Simulation summary

We ran DFT (PBEsol) on WRu6Si5 in Cmmm and found that its volume of the unit cell is 308.3 Å³, its number of formula units Z is 2 and its volume per atom is 12.84 Å³.
When SiSe in Cmc21 is calculated with r²SCAN+D4, the cell volume V is 196.1 Å³, the number of formula units Z is 4 and the volume per atom is 24.51 Å³.
We ran PET-MAD-S 1.6 (machine-learned potential) on Ca3Ga in Fm-3m and found that its unit cell volume is 480.8 Å³ and its number of formula units Z is 4.
We ran r²SCAN+U on beta-ferrous molybdate in C2/m, #12 and found that its volume of the conventional unit cell (Z = 8) is 661.9 Å³.
We ran r2SCAN meta-GGA on Ti2MoTc2 in R-3m, #166 and found that its volume of the conventional unit cell (hexagonal axes) is 225.3 Å³ and its number of formula units Z is 3.
We ran r²SCAN+rVV10 on tungsten(IV) selenide in P-6m2, #187 and found that its cell volume is 191.7 Å³ and its number of formula units Z is 3.
We ran r2SCAN meta-GGA on ScSbO3 in R3m, #160 and found that its volume of the conventional unit cell (hexagonal axes, Z = 3) is 222.8 Å³.
When In3AlSbP3 in Pmm2, #25 is calculated with r²SCAN+SOC, the volume of the conventional unit cell (8 atoms) is 211.8 Å³.
We ran r2SCAN meta-GGA on TiCoPtZn in F-43m, #216 and found that its cell volume is 220.0 Å³, its number of atoms in the cell is 16 and its volume per atom is 13.75 Å³.
When AcRh2Ge in Cmcm, #63 is calculated with r2SCAN meta-GGA, the cell volume (16 atoms) is 338.7 Å³.
When Na8Ba3SrMg4(PO4)8 in P-3 is calculated with r2SCAN meta-GGA, the unit cell volume is 669.8 Å³ and the number of atoms in the cell is 56.
When Ti4NiAu in P4/mmm is calculated with DFT (PBEsol), the volume of the conventional unit cell is 92.06 Å³ and the number of formula units Z is 1.
We ran r2SCAN meta-GGA on ZrFe3Ge2 in Pmmn and found that its cell volume is 528.8 Å³ and its number of formula units Z is 6.
We ran rVV10 on Ge3Ga3Sb3SeS2 in P31m, #157 and found that its volume of the unit cell is 325.8 Å³, its number of atoms in the cell is 12 and its volume per atom is 27.15 Å³.
We ran HSE06 hybrid DFT on HfSc2Pt2Ag3 in Amm2 and found that its cell volume V is 305.6 Å³, its number of formula units Z is 2 and its volume per atom is 19.10 Å³.
When SnHfGe2 in P3m1, #156 is calculated with HSE06 hybrid DFT, the volume of the conventional unit cell (Z = 3) is 345.1 Å³.
We ran HSE06 hybrid DFT on BaIrF6 in R-3 and found that its unit cell volume (hexagonal axes, Z = 3) is 359.8 Å³.
We ran DFT (PBEsol) on BaSrGa in F-43m, #216 and found that its unit cell volume (12 atoms) is 481.5 Å³ and its volume per atom is 40.12 Å³.
We ran HSE06 hybrid DFT on Ba2TaO4 in I4/mmm and found that its unit cell volume (14 atoms) is 222.3 Å³ and its volume per atom is 15.88 Å³.
We ran HSE06 hybrid DFT on SrBi2TiO6 in R3, #146 and found that its unit cell volume (hexagonal axes, Z = 3) is 450.9 Å³.
We ran DFT (PBEsol) on Pb2CGe in P3m1, #156 and found that its cell volume V is 98.20 Å³, its number of formula units Z is 1 and its volume per atom is 24.55 Å³.
When copper aluminum dioxide in Cmcm, #63 is calculated with SevenNet-l3i5 (machine-learned potential), the conventional cell volume (Z = 4) is 163.6 Å³.
When NiFe3 in Pmmm is calculated with r2SCAN meta-GGA, the volume of the unit cell is 46.94 Å³ and the number of formula units Z is 1.
We ran MACE-MPA-0 (machine-learned potential) on AuAgSb3 in C2 and found that its unit cell volume is 511.5 Å³ and its number of atoms in the cell is 20.